Task: estimate the LDA result for Zn2PCl2 in C2/m.
Answer: conventional cell volume (Z = 4) 391.0 Å³

Task: estimate the SevenNet-l3i5 (machine-learned potential) result for EuNiZnAl2 in Fmm2.
Answer: cell volume (20 atoms) 379.6 Å³

Task: estimate the r²SCAN result for Ti in Im-3m.
Answer: conventional cell volume (2 atoms) 34.41 Å³ and volume per atom 17.20 Å³

Task: estimate the MACE-MPA-0 (machine-learned potential) result for TaNbPtCo3 in R3m.
Answer: conventional cell volume (hexagonal axes, 18 atoms) 247.4 Å³

Task: estimate the GGA-PBEsol result for SrHfO3 in Cmcm.
Answer: cell volume (Z = 8) 537.8 Å³ and volume per atom 13.44 Å³

Q: What does r2SCAN+rVV10 give for Zr2VW2ReO16 in P-1?
A: The cell volume V is 556.6 Å³, the number of formula units Z is 2 and the volume per atom is 12.65 Å³.

Task: estimate the r²SCAN result for Ir2FeAl in P4/mmm.
Answer: cell volume (4 atoms) 53.68 Å³

Task: estimate the GGA-PBE result for Zr8CoPd2Cd in P4/mmm.
Answer: unit cell volume 245.0 Å³, number of atoms in the cell 12 and volume per atom 20.42 Å³